Computed values

[r²SCAN+U+rVV10] monoclinic V(C4O4)F·2H2O (P21/c): formation energy per atom = -1.17 eV per atom
[DFT (PBEsol)] tetragonal Ti2ZnSn (P4/mmm), using the Ti2ZnAl cell parameters: resistivity–mean free path product in the basal plane = 7.878 10⁻¹⁶ Ω m², ρλ along the c-axis = 20.94 10⁻¹⁶ Ω m²
[DFT-LDA] α-tin, biaxial ε_∥ = +0.5%, (110) plane: electronic density of states near the Fermi level (within about 0.2 eV) = 0.058 states/eV per atom, energy difference ΔE with respect to the unstrained lattice = 0.451 meV per atom, mean in-plane stress (negative in compression) = 0.410 GPa
[r2SCAN meta-GGA] tetragonal YTi2Pt9 (P4/mmm): shear modulus = 100 GPa, E = 263 GPa, Poisson's coefficient ν = 0.31, theoretical density = 17 g cm⁻³, B = 229 GPa, Ranganathan–Ostoja-Starzewski anisotropy index = 0.32
[r²SCAN+SOC] rhombohedral SnP2S6 (R3), electron transport: (PF/τ)_max (300 K) = 14 ×10¹⁰ W/(m K² s), (PF/τ)_max (600 K) = 24 ×10¹⁰ W/(m K² s), (PF/τ)_max (900 K) = 26 ×10¹⁰ W/(m K² s)
[HSE06 hybrid DFT] tetragonal Cs2Sr2SbP (P4mm): theoretical band-gap energy = 1.97 eV
[HISS+SOC] cubic CaMgAl4 (F-43m): bulk modulus K = 62 GPa
[r2SCAN meta-GGA] orthorhombic Sc3Ge2S (Immm): number of electrons in occupied 3d states per Sc atom = 1.8, barycentre of the filled part of the Sc 3d band referenced to the Fermi energy = -2.01 eV, number of electrons in occupied 4s states per Ge atom = 1.5, barycentre of the filled part of the Ge 4s band referenced to the Fermi energy = -8.01 eV, number of electrons in occupied 4p states per Ge atom = 3.2, barycentre of the filled part of the Ge 4p band referenced to the Fermi energy = -1.59 eV
[WC] La2CF2 (P-3m1) (remark: doubtful: it includes the strain energy of another functional's geometry): formation energy per atom = -2.38 eV per atom
[r²SCAN with hybrid band edges] a-Y0.9Sc0.1O1.5/4H-SiC interface (remark: a learned potential made the glass): ΔE_v (barrier for holes from 4H-SiC into Y0.9Sc0.1O1.5) = 2.412 eV
[PBE0] monoclinic gallium oxide, C_O–Ti_Ga: (+3/+1) defect level above the top of the valence band = 2.37 eV, (+1/-1) defect level above the top of the valence band = 3.62 eV
[r²SCAN+rVV10 shifted to the HSE06 gap] orthorhombic C22H26O6S (Amm2): index of refraction along a at a wavelength of 589 nm = 1.92, n_b(589 nm) = 1.73, refractive index along the c axis at 589 nm = 1.73
[HSE06 hybrid DFT] amorphous Y40O60, H_O center (remark: this method missed its lab check; a learned potential made the glass; only 2 of 6 sites gave a value): trap level σ over sites (vertical transition +1 → 0, energies from E_v) = 0.26 eV, trap level σ over sites (vertical transition 0 → -1, energies from E_v) = 0.38 eV
[r²SCAN+rVV10] orthorhombic GaSBr (Pca21): conduction-band mass along the layers = 0.42 m0, m_e* (DOS) = 0.44 m0, conduction band effective density of states N_c at 300 K = 7.2e+18 cm⁻³, energy separation to the next conduction band = 0.41 eV, effective mass (holes) = 2.4 m0, m_h* (∥ layers) = 1.8 m0
[r2SCAN meta-GGA] Sc2Co6B (I4/mmm): shear modulus = 65.3 GPa, E = 172 GPa, Poisson's coefficient ν = 0.32, theoretical density = 7.08 g cm⁻³, B = 155 GPa, Ranganathan–Ostoja-Starzewski anisotropy index = 0.67
[r2SCAN meta-GGA] orthorhombic RhPt6Ge (Fmmm): DOS at the Fermi level (SOC included) = 1.12 per eV per atom
[PBEsol on HSE06 bands+SOC] β-InSe (P63/mmc), holes: total density-of-states effective mass at 300 K = 0.65 m0, band-edge effective density of states at T = 300 K = 1.3 ×10¹⁹ per cm³, modelled thermoelectric power at 1 × 10¹⁸ carriers/cm³ and 300 K = 400 μV/K, calculated maximum power factor S²σ at T = 300 K = 8.3 μW/(cm K²), optical dielectric constant = 6.80, ε_s = 9.3
[r2SCAN meta-GGA] hexagonal Sc5Sn3As (P63/mcm): number of electrons in occupied 4s states per As atom = 1.6, barycentre of the filled part of the As 4s band referenced to the Fermi energy = -11.46 eV, number of electrons in occupied 4p states per As atom = 3.8, barycentre of the filled part of the As 4p band referenced to the Fermi energy = -3.41 eV
[r²SCAN+rVV10] tetragonal Mg4RhCu3 (P4/mmm), Au_Rh center, 1 out of 4: substitution energy E_sub = -0.20 eV
[r²SCAN+rVV10 with HSE06 band edges] Ba2Nb5O9(001)/MgO(100) stack (remark: this method failed a lab check: a barrier's change between two metals on one substrate): φ_Bn = 3.32 eV, φ_Bp = 3.37 eV
[r2SCAN meta-GGA] orthorhombic YWN3 (Cmcm), at T = 600 K: median group velocity of heat-carrying phonons along the direction of lowest thermal conductivity = 2.2 km/s, κ-weighted median phonon lifetime for transport along the least conductive direction = 9.3 ps
[r2SCAN meta-GGA] orthorhombic Y2TiO5: net magnetization = 0.00 μB/atom
[r²SCAN+SOC] xenotime-type holmium arsenate, p-type carriers: thermoelectric power at 600 K and a carrier density of 1e+18 cm⁻³ = 837 μV/K, thermoelectric power at 600 K and a carrier density of 1e+19 cm⁻³ = 639 μV/K, thermoelectric power at 600 K and a carrier density of 1e+20 cm⁻³ = 441 μV/K, thermoelectric power at 600 K and a carrier density of 1e+21 cm⁻³ = 247 μV/K
[LDA+SOC] tetragonal CsKCa2Sb2 (P4mm): effective mass of electrons = 0.59 m0